Computed values

[r²SCAN] tetragonal Sc4Ir5Ga [P4/mmm, tetragonal]: energy above hull = 28 meV/atom, cohesive energy = 6.45 eV/atom, states at Fermi level = 0.20 per eV per atom, unenhanced Sommerfeld coefficient = 4.7 mJ/(mol K²), density = 12.57 g/cm³, formation energy with spin-orbit coupling = -0.974 eV/atom
[r²SCAN] monoclinic Hf4Ta2C3As3 [C2/c, monoclinic]: energy above hull = 14 meV/atom, cohesive energy = 7.06 eV/atom, states at Fermi level = 0.25 per eV per atom, unenhanced Sommerfeld coefficient = 7.0 mJ/(mol K²), density = 12.19 g/cm³, formation energy with spin-orbit coupling = -0.987 eV/atom
[r²SCAN] Zr6AgIn5 [Cmmm]: energy above hull = 13 meV/atom, cohesive energy = 4.45 eV/atom, states at Fermi level = 0.71 per eV per atom, unenhanced Sommerfeld coefficient = 19.9 mJ/(mol K²), density = 7.89 g/cm³
[r²SCAN] Ni8IrPt2 [P-1]: energy above hull = 22 meV/atom, cohesive energy = 5.11 eV/atom, states at Fermi level = 0.99 per eV per atom, unenhanced Sommerfeld coefficient = 25.7 mJ/(mol K²), density = 13.33 g/cm³, formation energy with spin-orbit coupling = -0.048 eV/atom
[r²SCAN] orthorhombic Ca3Ag2Ga2 [Pbcm, orthorhombic]: energy above hull = 23 meV/atom, cohesive energy = 2.94 eV/atom, states at Fermi level = 0.47 per eV per atom, unenhanced Sommerfeld coefficient = 7.84 mJ/(mol K²), density = 4.67 g/cm³
[r²SCAN] monoclinic Nb4MnRu5 [C2/m, monoclinic]: energy above hull = 95 meV/atom, cohesive energy = 6.26 eV/atom, states at Fermi level = 0.69 per eV per atom, unenhanced Sommerfeld coefficient = 16.3 mJ/(mol K²), density = 10.05 g/cm³
[r²SCAN] rhombohedral Ba2Pd6GaSb [R-3m, rhombohedral]: energy above hull = 64 meV/atom, cohesive energy = 4.07 eV/atom, states at Fermi level = 0.16 per eV per atom, unenhanced Sommerfeld coefficient = 3.9 mJ/(mol K²), density = 7.83 g/cm³, formation energy with spin-orbit coupling = -0.658 eV/atom
[r²SCAN] monoclinic Ba4IrGa [C2/c, monoclinic]: energy above hull = 91 meV/atom, cohesive energy = 3.26 eV/atom, states at Fermi level = 0.38 per eV per atom, unenhanced Sommerfeld coefficient = 5.34 mJ/(mol K²), density = 5.65 g/cm³, formation energy with spin-orbit coupling = -0.225 eV/atom
[r²SCAN+rVV10] hexagonal FrHgAs [P63/mmc, hexagonal]: energy above hull = 0.0 meV/atom, states at Fermi level = 0.03 per eV per atom, unenhanced Sommerfeld coefficient = 0.24 mJ/(mol K²), density = 7.80 g/cm³, formation energy with spin-orbit coupling = -0.441 eV/atom
[r²SCAN+U] rhombohedral Mg3FeO6 [R-3, rhombohedral]: energy above hull = 186 meV/atom, states at Fermi level = 0.56 per eV per atom, unenhanced Sommerfeld coefficient = 13.3 mJ/(mol K²), density = 3.64 g/cm³
[r²SCAN] trigonal Ba3YSn2O9 [P-3m1, trigonal]: energy above hull = 37 meV/atom, cohesive energy = 5.48 eV/atom, states at Fermi level = 0.39 per eV per atom, unenhanced Sommerfeld coefficient = 14.0 mJ/(mol K²), density = 6.47 g/cm³, formation energy with spin-orbit coupling = -2.655 eV/atom
[r²SCAN] La2HfZrPt2 [Ibam]: energy above hull = 0.0 meV/atom, cohesive energy = 6.13 eV/atom, states at Fermi level = 0.78 per eV per atom, unenhanced Sommerfeld coefficient = 11.04 mJ/(mol K²), density = 10.11 g/cm³, formation energy with spin-orbit coupling = -0.922 eV/atom
[r²SCAN] tetragonal Sr2MgCu3Sb4 [P-4m2, tetragonal]: energy above hull = 36 meV/atom, cohesive energy = 3.29 eV/atom, states at Fermi level = 0.09 per eV per atom, unenhanced Sommerfeld coefficient = 2.2 mJ/(mol K²), density = 6.12 g/cm³, formation energy with spin-orbit coupling = -0.574 eV/atom
[r²SCAN] monoclinic Ni6Cu5Sb [P2/m, monoclinic]: energy above hull = 61 meV/atom, cohesive energy = 4.14 eV/atom, states at Fermi level = 0.50 per eV per atom, unenhanced Sommerfeld coefficient = 14.0 mJ/(mol K²), density = 9.47 g/cm³, formation energy with spin-orbit coupling = 0.020 eV/atom
[r²SCAN+rVV10] orthorhombic CsNiUTe3 [Cmcm, orthorhombic]: energy above hull = 6 meV/atom, cohesive energy = 4.11 eV/atom, states at Fermi level = 0.28 per eV per atom, unenhanced Sommerfeld coefficient = 3.96 mJ/(mol K²), density = 6.61 g/cm³, formation energy with spin-orbit coupling = -0.909 eV/atom
[r²SCAN] tetragonal ScCu2Al2 [I4/mmm, tetragonal]: energy above hull = 96 meV/atom, cohesive energy = 4.14 eV/atom, states at Fermi level = 0.45 per eV per atom, unenhanced Sommerfeld coefficient = 5.35 mJ/(mol K²), density = 4.72 g/cm³
[r²SCAN+rVV10] trigonal CaZn2BiSb [P3m1, trigonal]: energy above hull = 42 meV/atom, cohesive energy = 2.64 eV/atom, states at Fermi level = 0.02 per eV per atom, unenhanced Sommerfeld coefficient = 0.30 mJ/(mol K²), density = 6.41 g/cm³, formation energy with spin-orbit coupling = -0.439 eV/atom
[r²SCAN] rhombohedral YCo3 [R-3m, rhombohedral]: energy above hull = 42 meV/atom, cohesive energy = 4.66 eV/atom, states at Fermi level = 0.88 per eV per atom, unenhanced Sommerfeld coefficient = 8.28 mJ/(mol K²), density = 7.51 g/cm³
[r²SCAN] monoclinic PtAuZn4 [C2/m, monoclinic]: energy above hull = 83 meV/atom, cohesive energy = 2.79 eV/atom, states at Fermi level = 0.31 per eV per atom, unenhanced Sommerfeld coefficient = 4.32 mJ/(mol K²), density = 10.4 g/cm³, formation energy with spin-orbit coupling = -0.281 eV/atom
[r²SCAN] tetragonal LaNi9Ge4 [I4/mcm, tetragonal]: energy above hull = 12 meV/atom, cohesive energy = 4.77 eV/atom, states at Fermi level = 0.83 per eV per atom, unenhanced Sommerfeld coefficient = 27.3 mJ/(mol K²), density = 8.68 g/cm³
[r²SCAN] tetragonal SrYPd2 [P4/mmm, tetragonal]: energy above hull = 19 meV/atom, cohesive energy = 4.28 eV/atom, states at Fermi level = 0.55 per eV per atom, unenhanced Sommerfeld coefficient = 5.16 mJ/(mol K²), density = 6.87 g/cm³
[r²SCAN] orthorhombic BaRh2AsP [Cmcm, orthorhombic]: energy above hull = 1 meV/atom, cohesive energy = 4.86 eV/atom, states at Fermi level = 0.42 per eV per atom, unenhanced Sommerfeld coefficient = 4.95 mJ/(mol K²), density = 7.21 g/cm³
[r²SCAN] cubic ordered Hf0.5Ti0.5Ru [Fm-3m, cubic]: energy above hull = 35 meV/atom, cohesive energy = 6.73 eV/atom, states at Fermi level = 0.16 per eV per atom, unenhanced Sommerfeld coefficient = 0.74 mJ/(mol K²), density = 11.35 g/cm³, formation energy with spin-orbit coupling = -0.821 eV/atom
[r²SCAN] hexagonal ordered Hf2In0.5Ga0.5C [P-6m2, hexagonal]: energy above hull = 21 meV/atom, cohesive energy = 6.57 eV/atom, states at Fermi level = 0.24 per eV per atom, unenhanced Sommerfeld coefficient = 2.28 mJ/(mol K²), density = 11.33 g/cm³, formation energy with spin-orbit coupling = -0.834 eV/atom